Computed values

HgW$_{18}$S$_{35}$ (space group P3m1, No. 156) by vdW-DF3-opt2 (remark: the magnetic order is undecided) → net moment per formula unit 1.99 μB
Cu$_{5}$Si$_{2}$S (space group I4/mmm, No. 139) by r2SCAN → total magnetic moment per formula unit 0.00 μB
LiTiB$_{4}$ (space group P6/mmm, No. 191) by r2SCAN → total magnetic moment 0.00 μB per formula unit
RhZn$_{13}$ (space group C2/m, No. 12) by r2SCAN → M$_{tot}$ 0.00 μB per formula unit
Hg$_{2}$OsCl$_{8}$ (space group C2/m, No. 12) by r2SCAN+rVV10 → magnetic moment 0.00 μB/formula unit
YReNi4 (space group F-43m) by r2SCAN (remark: another spin order may be lower) → net moment 4.05 μB/formula unit
Rb$_{8}$Na$_{16}$TaSb$_{7}$Se$_{32}$ (space group I$\bar{4}$2m, No. 121) by HSEsol → total spin moment per formula unit 0.00 μB
Ag$_{2}$UTcO$_{6}$ (space group R$\bar{3}$, No. 148) by r2SCAN → M$_{tot}$ 0.00 μB per formula unit
Cs$_{2}$HgTe$_{2}$ (space group Pbam, No. 55) by PBE → net moment 0.00 μB/formula unit
ScGaP$_{2}$ (space group R3m, No. 160) by r2SCAN → magnetic moment per formula unit 0.00 μB
Sr$_{3}$NdMn$_{2}$O$_{8}$ (space group Amm2, No. 38) by r2SCAN (remark: 4f moments left out; the magnetic order is undecided) → magnetic moment 7.0 μB/formula unit
BaSrO$_{2}$ (space group P4mm, No. 99) by r2SCAN → magnetic moment 0.00 μB per formula unit
Sr2ZrTi(BO3)4 (space group P-1) by r2SCAN → total magnetic moment 0.00 μB/formula unit
TiTaO$_{4}$ (space group Cmmm, No. 65) by AM05 → magnetic moment 0.71 μB per formula unit
ScTe$_{5}$ (space group P$\bar{1}$, No. 2) by r2SCAN → total spin moment per formula unit 0.00 μB
Ru4CoAu4 (space group I4/mmm) by MS0 (remark: another spin order may be lower) → total magnetic moment 4.30 μB per formula unit
Os$_{2}$Ge$_{3}$ (space group Pbcn, No. 60) by r2SCAN+rVV10 → total spin moment 0.00 μB per formula unit
LaSiI (space group P-3m1) by r2SCAN+rVV10 → total magnetic moment per formula unit 0.00 μB
Ti6Co8Ge3Si3 (space group P3m1) by r2SCAN → total magnetic moment per formula unit 0.00 μB
WV$_{2}$S$_{4}$Se$_{2}$ (space group P3m1, No. 156) by rev-vdW-DF2 → total magnetic moment per formula unit 1.48 μB
Ti$_{12}$(PO$_{4}$)N$_{12}$ (space group I$\bar{4}$3m, No. 217) by r2SCAN → total magnetic moment per formula unit 0.00 μB
NaGdNi$_{6}$O$_{8}$ (space group R3, No. 146) by PBE+U (remark: another spin order may be lower) → net magnetic moment 7.01 μB per formula unit
BaCaFe$_{4}$O$_{7}$ (space group Cc, No. 9) by r2SCAN+U → total magnetic moment 0.00 μB/formula unit
copper monoxide (CuO) (space group P4$_{2}$/mmc, No. 131) by PBE → magnetic moment 0.00 μB/formula unit
CoFe (space group Cmmm, No. 65) by AM05 → magnetic moment per formula unit 4.33 μB
Sc$_{4}$N$_{3}$Br (space group P6$_{3}$/mmc, No. 194) by r2SCAN+rVV10 → total magnetic moment per formula unit 0.00 μB
Ba2HgTe3 (space group Pnma) by r2SCAN → magnetic moment 0.00 μB per formula unit
Al2O3 (space group Pna21) by HSE06 → total magnetic moment 0.00 μB per formula unit
GdPd$_{3}$B (space group Pm$\bar{3}$m, No. 221) by PBEsol+SOC (remark: other calculations of this phase find no net moment) → magnetic moment per formula unit 7.03 μB
Ni$_{2}$BiSbO$_{8}$ (space group Imm2, No. 44) by r2SCAN+rVV10 (remark: another spin order may be lower) → total magnetic moment 2.00 μB per formula unit
PbMn$_{4}$Se$_{2}$Te$_{3}$ (space group I$\bar{4}$m2, No. 119) by mBEEF (remark: another spin order may be lower) → net moment per formula unit 20.0 μB
BaSn3S4 (space group P21/m) by HSE06+D3 → M$_{tot}$ 0.00 μB per formula unit